1. Sr5Sb3O (I4/mcm): r2SCAN+rVV10 bulk over shear modulus 1.34, longitudinal sound speed 3.97 km/s, transverse sound speed 2.43 km/s, mean sound speed 2.68 km/s, Debye temperature 252 K, minimum lattice thermal conductivity 0.49 W/(m K)
2. Hf2Ir2Sn (P4/mbm): DFT (r2SCAN) (remark: metallic, and in good metals electrons carry most of the heat) bulk over shear modulus 2.52, longitudinal sound speed 4.25 km/s, transverse sound speed 2.16 km/s, mean sound speed 2.42 km/s, Debye temperature 272 K, minimum lattice thermal conductivity 0.68 W/(m K)
3. Sc(OH)Br2·5H2O (P-1, no. 2): r2SCAN+rVV10 bulk over shear modulus 2.68, longitudinal sound speed 3.85 km/s, transverse sound speed 1.92 km/s, mean sound speed 2.16 km/s, Debye temperature 287 K, minimum lattice thermal conductivity 0.85 W/(m K)
4. Hf4 Mo1 Pd3 (P4/mmm, no. 123): DFT (r2SCAN) (remark: metallic, and in good metals electrons carry most of the heat) bulk over shear modulus 3.94, longitudinal sound speed 4.08 km/s, transverse sound speed 1.78 km/s, mean sound speed 2.00 km/s, Debye temperature 227 K, minimum lattice thermal conductivity 0.62 W/(m K)
5. Al18 Mg3 Mn2 (Fd-3m, no. 227): DFT (r2SCAN) (remark: metallic, and in good metals electrons carry most of the heat) bulk over shear modulus 1.70, longitudinal sound speed 7.01 km/s, transverse sound speed 4.03 km/s, mean sound speed 4.47 km/s, Debye temperature 526 K, minimum lattice thermal conductivity 1.3 W/(m K)
6. C16H12FeN8 (C2/c, no. 15): r2SCAN+rVV10 bulk over shear modulus 3.21, longitudinal sound speed 4.08 km/s, transverse sound speed 1.92 km/s, mean sound speed 2.16 km/s, Debye temperature 294 K, minimum lattice thermal conductivity 0.92 W/(m K)
7. Si3 Ti1 V4 (I4/mcm, no. 140): DFT (r2SCAN) (remark: metallic, and in good metals electrons carry most of the heat) bulk over shear modulus 1.27, longitudinal sound speed 7.38 km/s, transverse sound speed 4.57 km/s, mean sound speed 5.04 km/s, Debye temperature 632 K, minimum lattice thermal conductivity 1.6 W/(m K)
8. AsF5 (I4/m): r2SCAN+rVV10 bulk over shear modulus 1.29, longitudinal sound speed 3.83 km/s, transverse sound speed 2.36 km/s, mean sound speed 2.61 km/s, Debye temperature 338 K, minimum lattice thermal conductivity 0.90 W/(m K)
9. Mg4 Pd1 Rh3 (I4/mmm, no. 139): DFT (r2SCAN) (remark: metallic, and in good metals electrons carry most of the heat) bulk over shear modulus 1.96, longitudinal sound speed 5.37 km/s, transverse sound speed 2.96 km/s, mean sound speed 3.30 km/s, Debye temperature 399 K, minimum lattice thermal conductivity 1.0 W/(m K)
10. Ba2 Hf1 La1 O6 (C2/m, no. 12): DFT (r2SCAN) (remark: metallic, and in good metals electrons carry most of the heat) bulk over shear modulus 2.57, longitudinal sound speed 4.90 km/s, transverse sound speed 2.48 km/s, mean sound speed 2.78 km/s, Debye temperature 324 K, minimum lattice thermal conductivity 0.84 W/(m K)
11. C2 Ge1 Ti4 (Cmcm, no. 63): DFT (r2SCAN) (remark: metallic, and in good metals electrons carry most of the heat) bulk over shear modulus 1.58, longitudinal sound speed 8.05 km/s, transverse sound speed 4.72 km/s, mean sound speed 5.23 km/s, Debye temperature 664 K, minimum lattice thermal conductivity 1.8 W/(m K)
12. ordered RhSn0.25Ge0.75 (Pm, no. 6): DFT (r2SCAN) (remark: metallic, and in good metals electrons carry most of the heat) bulk over shear modulus 2.95, longitudinal sound speed 4.69 km/s, transverse sound speed 2.27 km/s, mean sound speed 2.55 km/s, Debye temperature 301 K, minimum lattice thermal conductivity 0.81 W/(m K)
13. Cu3 P1 S2 Se2 (Pmn21, no. 31): DFT (r2SCAN) bulk over shear modulus 2.30, longitudinal sound speed 5.03 km/s, transverse sound speed 2.64 km/s, mean sound speed 2.95 km/s, Debye temperature 331 K, minimum lattice thermal conductivity 0.81 W/(m K)
14. O1 Pb3 Zr5 (P63/mcm, no. 193): DFT (r2SCAN) (remark: metallic, and in good metals electrons carry most of the heat) bulk over shear modulus 2.44, longitudinal sound speed 4.32 km/s, transverse sound speed 2.22 km/s, mean sound speed 2.49 km/s, Debye temperature 271 K, minimum lattice thermal conductivity 0.65 W/(m K)
15. Mg4 Pt1 Si2 (R-3m, no. 166): DFT (r2SCAN) (remark: metallic, and in good metals electrons carry most of the heat) bulk over shear modulus 1.81, longitudinal sound speed 5.37 km/s, transverse sound speed 3.03 km/s, mean sound speed 3.37 km/s, Debye temperature 369 K, minimum lattice thermal conductivity 0.86 W/(m K)
16. Se5 Sr1 Y4 (R-3m, no. 166): r2SCAN+rVV10 (remark: metallic, and in good metals electrons carry most of the heat) bulk over shear modulus 2.07, longitudinal sound speed 4.71 km/s, transverse sound speed 2.55 km/s, mean sound speed 2.85 km/s, Debye temperature 291 K, minimum lattice thermal conductivity 0.64 W/(m K)
17. Al4 Au3 Rh1 Y2 (P-4m2, no. 115): DFT (r2SCAN) (remark: metallic, and in good metals electrons carry most of the heat) bulk over shear modulus 3.01, longitudinal sound speed 4.39 km/s, transverse sound speed 2.11 km/s, mean sound speed 2.37 km/s, Debye temperature 265 K, minimum lattice thermal conductivity 0.67 W/(m K)
18. Al4 Ba1 S7 (Pmn21, no. 31): DFT (r2SCAN) bulk over shear modulus 1.69, longitudinal sound speed 4.72 km/s, transverse sound speed 2.71 km/s, mean sound speed 3.01 km/s, Debye temperature 315 K, minimum lattice thermal conductivity 0.70 W/(m K)
19. Na5Gd4Si4O16F (I-4): DFT (r2SCAN) bulk over shear modulus 2.23, longitudinal sound speed 5.92 km/s, transverse sound speed 3.14 km/s, mean sound speed 3.51 km/s, Debye temperature 451 K, minimum lattice thermal conductivity 1.3 W/(m K)
20. downeyite (selenium dioxide): r2SCAN+rVV10 bulk over shear modulus 2.15, longitudinal sound speed 3.47 km/s, transverse sound speed 1.86 km/s, mean sound speed 2.07 km/s, Debye temperature 253 K, minimum lattice thermal conductivity 0.67 W/(m K)
21. YHf5N6 (C2/m): DFT (r2SCAN) (remark: metallic, and in good metals electrons carry most of the heat) bulk over shear modulus 1.58, longitudinal sound speed 6.26 km/s, transverse sound speed 3.67 km/s, mean sound speed 4.07 km/s, Debye temperature 529 K, minimum lattice thermal conductivity 1.4 W/(m K)
22. Fe1 Ge1 Mn1 (P-3m1, no. 164): DFT (r2SCAN) (remark: metallic, and in good metals electrons carry most of the heat) bulk over shear modulus 1.71, longitudinal sound speed 4.70 km/s, transverse sound speed 2.69 km/s, mean sound speed 2.99 km/s, Debye temperature 378 K, minimum lattice thermal conductivity 1.0 W/(m K)
23. Co1 Cu4 Ni7 (P-3m1, no. 164): DFT (r2SCAN) (remark: metallic, and in good metals electrons carry most of the heat) bulk over shear modulus 2.31, longitudinal sound speed 5.78 km/s, transverse sound speed 3.03 km/s, mean sound speed 3.39 km/s, Debye temperature 456 K, minimum lattice thermal conductivity 1.3 W/(m K)
24. Ag1 Ba1 In3 (I4mm, no. 107): DFT (r2SCAN) (remark: metallic, and in good metals electrons carry most of the heat) bulk over shear modulus 1.98, longitudinal sound speed 3.32 km/s, transverse sound speed 1.82 km/s, mean sound speed 2.03 km/s, Debye temperature 199 K, minimum lattice thermal conductivity 0.42 W/(m K)
25. Ca1 Mn1 O1 S1 (Cmc21, no. 36): DFT (r2SCAN) bulk over shear modulus 2.19, longitudinal sound speed 5.99 km/s, transverse sound speed 3.19 km/s, mean sound speed 3.56 km/s, Debye temperature 404 K, minimum lattice thermal conductivity 1.0 W/(m K)
26. F7 I1 Pb4 (Cmcm, no. 63): DFT (r2SCAN) bulk over shear modulus 2.54, longitudinal sound speed 2.87 km/s, transverse sound speed 1.46 km/s, mean sound speed 1.64 km/s, Debye temperature 182 K, minimum lattice thermal conductivity 0.45 W/(m K)
27. Sr2GaGe (P21/m): DFT (r2SCAN) (remark: metallic, and in good metals electrons carry most of the heat) bulk over shear modulus 1.33, longitudinal sound speed 4.17 km/s, transverse sound speed 2.56 km/s, mean sound speed 2.82 km/s, Debye temperature 271 K, minimum lattice thermal conductivity 0.54 W/(m K)
28. Ag3 Cu1 Sc4 (P4/mmm, no. 123): DFT (r2SCAN) (remark: metallic, and in good metals electrons carry most of the heat) bulk over shear modulus 2.49, longitudinal sound speed 4.76 km/s, transverse sound speed 2.43 km/s, mean sound speed 2.73 km/s, Debye temperature 303 K, minimum lattice thermal conductivity 0.75 W/(m K)
29. H2 Mn1 O8 Se2 (P21/c, no. 14): r2SCAN+U bulk over shear modulus 1.55, longitudinal sound speed 3.84 km/s, transverse sound speed 2.26 km/s, mean sound speed 2.50 km/s, Debye temperature 318 K, minimum lattice thermal conductivity 0.85 W/(m K)
30. Ge1 S4 Zn2 (I-42m, no. 121): DFT (r2SCAN) bulk over shear modulus 1.73, longitudinal sound speed 4.77 km/s, transverse sound speed 2.72 km/s, mean sound speed 3.03 km/s, Debye temperature 325 K, minimum lattice thermal conductivity 0.74 W/(m K)
31. Al1 Co2 U2 (P4/mbm, no. 127): DFT (r2SCAN) (remark: metallic, and in good metals electrons carry most of the heat) bulk over shear modulus 3.27, longitudinal sound speed 3.57 km/s, transverse sound speed 1.66 km/s, mean sound speed 1.87 km/s, Debye temperature 216 K, minimum lattice thermal conductivity 0.58 W/(m K)
32. C1 La4 S1 Te2 (P2/m, no. 10): r2SCAN+rVV10 (remark: metallic, and in good metals electrons carry most of the heat) bulk over shear modulus 1.80, longitudinal sound speed 4.50 km/s, transverse sound speed 2.54 km/s, mean sound speed 2.83 km/s, Debye temperature 277 K, minimum lattice thermal conductivity 0.58 W/(m K)